Simulation summary

When Pd$_5$ZnAl$_2$ [I4/mmm, No. 139] is calculated with r2SCAN, the L* is 82, the CIELAB a* (+ red, − green) is 1, the CIELAB b* is 7 and the C* value in CIELAB color space is 7.
When TmNiGa4 [Cmcm] is calculated with r2SCAN, the L* is 82, the CIELAB a* (+ red, − green) is 0.00, the CIELAB b* is 0.00 and the C* value in CIELAB color space is 1.
We ran r2SCAN on Ir$_2$FeAl [P4/mmm, No. 123] and found that its L* is 79, its CIELAB a* (+ red, − green) is 0.00, its CIELAB b* is 3 and its C* value in CIELAB color space is 3.
We ran r2SCAN on CoIrCuSi [F$\bar{4}$3m, No. 216] and found that its L* is 78, its CIELAB a* (+ red, − green) is 2, its CIELAB b* is 7 and its C* value in CIELAB color space is 7.